Computed values

Calculations on SnTi₂ (P6₃/mmc) with DFT (r2SCAN) yield a shear modulus G of 67 GPa and a Young's modulus of 170 GPa.
Calculations on Bi₃In₅S₁₂ (C2/m) with r2SCAN + SOC yield a thermopower S (undoped, best-conducting direction, 900 K) of -662 μV K⁻¹, a Seebeck coeff. (intrinsic, 2nd most conductive direction, 900 K) of -40 μV K⁻¹ and a thermopower S at 900 K (undoped, direction of third-highest electrical conductivity) of -378 μV K⁻¹.
Calculations on C₈H₄CaO₄ (P2₁/c) with r2SCAN+rVV10 yield a hole DOS mass m_dh of 12 m_e, a VB effective density of states at 300 K of 1e+21 per cm³ and an energy separation ΔE to the next valence band of 0.00 eV.
Calculations on Sn in place of Si at the interface of TiN(001) on Si(001) (1.35×10¹⁴ per cm²) with hybrid DFT (HSE06) (remark: an idealized interface; the same calculation in r2SCAN failed its lab check) yield a total energy with the impurity replacing Si in the interior of Si minus that with it at the main interface site of 0.45 eV, a dopant energy on the Si lattice site in the third Si atomic layer from the interface, relative to the primary interface site of 0.08 eV and an energy on the substitutional site in the first atomic layer of Si relative to the main interface site of 0.00 eV.
With r2SCAN+rVV10, we obtain for O₄TiW (P2₁/c) a theoretical density of 7.59 g/cm3, an energy relative to competing phases of 27 meV atom⁻¹, a cohesive energy of the solid of 6.86 eV atom⁻¹ and a DOS(E_F) of 0.20 per eV per atom.
Calculations on C₁₄H₁₂BrNO (P2₁) with r2SCAN+rVV10 yield a number of electrons in occupied 2p states per N atom of 3.5, a normalized first moment of the occupied N 2p projected density of states about the VBM of -6.17 eV, a number of electrons in occupied 4p states per Br atom of 5.0 and a normalized first moment of the occupied Br 4p projected density of states about the VBM of -2.79 eV.
Calculations on H₁₂MgO₉Te (R3) with DFT-PBEsol yield an elastic modulus C33 of 55.54 GPa, an elastic modulus C44 of 12.48 GPa, an isotropic Poisson ratio (VRH) of 0.297, a polycrystalline P-wave velocity of 4.980 km s⁻¹, a S-wave velocity of the polycrystalline material of 2.677 km s⁻¹ and a Debye temperature from elastic constants of 435.3 K.
With DFT (r2SCAN), we obtain for a crystalline Ag₃Ta/amorphous alumina stack, with 4.5 O/nm² at the interface (remark: a learned potential made the glass) a work function Φ of the detached electrode of 5.403 eV and an unrelaxed work of adhesion of 2.584 J/m^2.
With DFT (r2SCAN), we obtain for BaSrSbI (R3m) an E_f of -1.6 eV atom⁻¹.
Calculations on Ga₆RuSr (P4/mmm) with DFT (r2SCAN) yield a lightness (L*) of 78, a CIELAB a* (+ red, − green) of 4, a CIELAB b* of 4 and a CIELAB chroma of 6.
With DFT (r2SCAN), we obtain for Ga₅Ni₂Y (Immm) a worst-axis ρ_0λ of 16.7 ×10⁻¹⁶ Ω m².
Calculations on perovskite O₃SmTi (at a temperature of 300 K) with r2SCAN+U yield a median mean free path of heat-carrying phonons of 47 nm, a median v_g (heat carriers) of 2.9 km s⁻¹ and a median relaxation time τ of the heat carriers of 15 ps.
With WC, we obtain for Cu₅SiSn (P4/mmm) a mean density of states in a window of roughly ±0.2 eV centred on E_F of 0.279 states/eV per atom.
Calculations on Cl₆K₂LiV (Fm3̄m) with r2SCAN+U yield a shortest V–Cl distance of 2.39 Å, a shortest Li–Cl distance of 2.53 Å and a shortest K–Cl distance of 3.48 Å.
Calculations on Ca₃Li₂N₆ (Pmma) with hybrid DFT (HSE06) yield a calculated energy gap of 0.0 eV.
With DFT (r2SCAN), we obtain for Ga₂Mg (P6/mmm) an absorptive part of the interband relative permittivity at 3 eV of 7.8 and an absorptive part of the interband relative permittivity at 5 eV of 2.4.
With DFT (r2SCAN), we obtain for COZr₄ (Pnc2) a B_0 of 161 GPa.
With r2SCAN+rVV10 with HSE06 band edges, we obtain for cubic carbon(110) on trigonal germanium dioxide (011̄1), coincidence cell 2 a valence band offset of C with respect to GeO₂ of 1.55 eV and a conduction band offset of C with respect to GeO₂ of 1.42 eV.
With DFT (r2SCAN), we obtain for AuC₃Y₆ (P2₁/m) a volume magnetization μ_0M of 0.026 T and an electron spin polarisation at ε_F of 9 %.
With r2SCAN+rVV10, we obtain for R-3m PtCoO2(0001) on R-3m RbLaS2(0001) a closest atomic contact across the interface of 2.75 Å and an interface dipole Δ of 5.48 eV.
Calculations on Ag₂O₇V₂ (C2/c) with hybrid DFT (HSE06) yield a max abs(m) in Ag atomic spheres of 0.50 μ_B.
Calculations on Ba₄Cl₃H₄I (P4mm) with r2SCAN+rVV10 yield an energy above the convex hull of 19 meV atom⁻¹, a cohesive energy of the solid of 3.75 eV atom⁻¹, a theoretical density of 4.42 g/cm3 and an E_form (SOC) of -1.783 eV atom⁻¹.
With DFT (r2SCAN), we obtain for Cu₄LaY₅ (P4/mmm) a reflectivity for light of wavelength 450 nm of 45 %, a reflectivity for light of wavelength 550 nm of 54 %, a reflectivity for light of wavelength 633 nm of 58 % and a reflectivity for light of wavelength 650 nm of 59 %.
In experiments on Os2Pr (P63/mmc), the saturation moment per atom is 0.487 μB. Calculations on C14 Os₂Pr with DFT (r2SCAN) (remark: 4f moments left out) yield a magnetization M of 0.0 μB per atom.
With PET-OMat-S (machine-learned potential), we obtain for Ta10ZrV (C2/m) a S-wave velocity of the polycrystalline material of 1.392 km s⁻¹ and a Debye temperature from elastic constants of 178.8 K.
With DFT (r2SCAN), we obtain for AlMn₃Ti₂ (P6₃/mmc) a theoretical density of 5.44 g/cm3.
With DFT (r2SCAN), we obtain for a (101̄2)-oriented BaCaK₂Nb₂O₈ surface (P3̄m1) a specific surface energy of 0.6 J/m^2.
With HSE06+D3(BJ), we obtain for a nanosheet of GdIS (Pmmn) (1 monolayer) a surface IP of 7.3 eV.
With DFT (r2SCAN), we obtain for AuBaCa₂ (Cmcm) an E_f of -0.4 eV atom⁻¹.
Calculations on AsCoTi (Pnma) with DFT (r2SCAN) yield a number of electrons in occupied 4p states per As atom of 3.8 and a centroid of the occupied As 4p PDOS (E_F = 0) of -5.06 eV.
Calculations on CaGaBi2 (P4/nmm) with r2SCAN+rVV10 yield a DOS(E_F) of 0.34 per eV per atom.
With PET-MAD-S 1.6 (machine-learned potential), we obtain for Nb₂TaW₃ (P4/mmm) an average volume per atom of 17 A^3/atom.